{"compound": "Fd-3m LuIr2 (100) on top of P4/nmm Ba2OTe (001)", "method": "r²SCAN+rVV10", "remark": "this method failed a lab check: work of separation", "work of separation [J/m²]": 1.60}
{"compound": "Cmcm ZrGe2(010) on I4/mmm TiAl3(001)", "method": "r²SCAN+rVV10", "work of separation [J/m²]": 4.19, "shortest distance across [Å]": 2.75, "contact potential [eV]": 0.94}
{"compound": "F-43m ZnTe(110) on P-4m2 CdZnTe2(112) [zincblende (110)]", "method": "r²SCAN+rVV10", "work of separation [J/m²]": 0.83, "shortest distance across [Å]": 2.64, "interface dipole [eV]": 0.02}
{"compound": "interface between Na (110) and TaN-ended Ta2N (11−21)", "method": "r²SCAN+rVV10", "work of separation [J/m²]": 1.10, "work of adhesion (at most twice the metal's surface energy) [J/m²]": 0.53, "contact angle [degrees]": 0, "spacing [Å]": 2.62}
{"compound": "P4/nmm BiOBr (001) on top of I4/mcm SrS2 (001)", "method": "r²SCAN+rVV10", "work of separation [J/m²]": 0.23, "shortest distance across [Å]": 3.39, "interface dipole [eV]": -0.11}
{"compound": "Pnma LaFeO3 (100) on top of R3c BiFeO3 (11-20)", "method": "r²SCAN+rVV10", "work of separation [J/m²]": 2.71, "shortest distance across [Å]": 1.92, "interface dipole [eV]": -0.67}
{"compound": "P63/mcm Hf5Ge3(10-10) on P42/mnm IrO2(100)", "method": "r²SCAN+rVV10", "work of separation [J/m²]": 5.87, "shortest distance across [Å]": 2.03, "contact potential [eV]": -2.38}
{"compound": "interface between NiAl (110) and Si-ended W5Si3 (110)", "method": "r²SCAN+rVV10", "work of separation [J/m²]": 2.92, "work of adhesion (at most twice the metal's surface energy) [J/m²]": 2.92, "contact angle [degrees]": 62, "spacing [Å]": 1.66}
{"compound": "Im-3m Li(111) on P63/mmc Nb4AlC3(0001)", "method": "r²SCAN+rVV10", "work of separation [J/m²]": 2.17, "shortest distance across [Å]": 2.67, "contact potential [eV]": -1.38}
{"compound": "Pm-3m RbAu (110) on top of I4/m Ga2Te5 (121)", "method": "r²SCAN+rVV10", "work of separation [J/m²]": 0.727, "shortest distance across [Å]": 2.47, "interface dipole [eV]": -2.35}
{"compound": "P-421m BaSe3(100) on R-3c Ga2O3(0001)", "method": "r²SCAN+rVV10", "work of separation [J/m²]": 0.83, "shortest distance across [Å]": 2.38, "interface dipole [eV]": 1.26}
{"compound": "P63/mmc Zr(10-10) on P63/mmc PtSb(10-11), fit 3", "method": "r²SCAN+rVV10", "work of separation [J/m²]": 3.81, "shortest distance across [Å]": 2.55, "contact potential [eV]": -1.19}
{"compound": "F-43m NbRuSb (110) on top of I-42d CdSiAs2 (101)", "method": "r²SCAN+rVV10", "work of separation [J/m²]": 1.49, "shortest distance across [Å]": 2.47, "interface dipole [eV]": -0.251}
{"compound": "Cmcm CaTi2O4(001) on R-3m RbErO2(0001)", "method": "r²SCAN+rVV10", "remark": "this method failed a lab check: work of separation", "work of separation [J/m²]": 0.26}
{"compound": "Pm-3m NdB6 (111) on top of F-43m ZnSe (110)", "method": "r²SCAN+rVV10", "remark": "this method failed a lab check: work of separation", "work of separation [J/m²]": 0.50}
{"compound": "interface between RuAl (110) and NaF (110)", "method": "r²SCAN+rVV10", "remark": "this method failed a lab check: a work of adhesion's change between two substrates", "work of separation [J/m²]": 0.56, "work of adhesion (at most twice the metal's surface energy) [J/m²]": 0.56, "contact angle [degrees]": 142}
{"compound": "interface between Pb (001) and graphite-type C (0001)", "experiment": "Pb on C (graphite): work of adhesion = 0.075 J/m² (liquid metal, contact angle)", "method": "r²SCAN+rVV10", "remark": "this method failed its lab check", "work of separation [J/m²]": 0.33, "work of adhesion (at most twice the metal's surface energy) [J/m²]": 0.33, "contact angle [degrees]": 107}
{"compound": "P63/mmc MoTe2 (0001) on top of Fm-3m HfO2 (111)", "method": "r²SCAN+rVV10", "work of separation [J/m²]": 0.498, "shortest distance across [Å]": 3.43, "interface dipole [eV]": -0.521}
{"compound": "interface between Cu3Au (111) and B-ended VB2 (0001)", "method": "r²SCAN+rVV10", "work of separation [J/m²]": 3.02, "work of adhesion (at most twice the metal's surface energy) [J/m²]": 3.02, "contact angle [degrees]": 31, "spacing [Å]": 1.92}
{"compound": "I4/mmm Ca4P2O (101) on top of I4/m Ba2CaWO6 (110)", "method": "r²SCAN+rVV10", "work of separation [J/m²]": 1.42, "shortest distance across [Å]": 2.32, "interface dipole [eV]": -0.0509}
{"compound": "interface between Ru (0001) and VC (110)", "method": "r²SCAN+rVV10", "work of separation [J/m²]": 5.33, "work of adhesion (at most twice the metal's surface energy) [J/m²]": 5.33, "contact angle [degrees]": 49.9, "spacing [Å]": 1.48}
{"compound": "P-4m2 Si3Ge (210) [diamond structure (310)] on top of I4mm Pb2ZrTiO6 (100) [perovskite (110)]", "method": "r²SCAN+rVV10", "work of separation [J/m²]": 1.84, "shortest distance across [Å]": 1.68, "interface dipole [eV]": 2.87}
{"compound": "Li(110) on V-ended V2AlC(0001) (211 MAX structure)", "method": "r²SCAN+rVV10", "work of separation [J/m²]": 2.23, "work of adhesion (at most twice the metal's surface energy) [J/m²]": 1.10, "contact angle [degrees]": 0, "spacing [Å]": 2.43}
{"compound": "Pm-3m TbMg(100) on Im-3m W(111), fit 3", "method": "r²SCAN+rVV10", "work of separation [J/m²]": 3.66, "shortest distance across [Å]": 2.69, "contact potential [eV]": -1.35}